Q: What does r²SCAN+rVV10 give for alpha-BeI2 (Ibam)?
A: The computed minimum vertical band gap in the presence of SOC is 4.09 eV.

Q: What does PBEsol+DMFT give for Pd3Co intermetallic (P63/mmc) (biaxially strained by +0.75% in the (0001) plane)?
A: The largest long-lived d-shell local moment in the paramagnetic state is 1.884 Bohr magnetons and the maximum equal-time d-shell moment is 2.023 Bohr magnetons.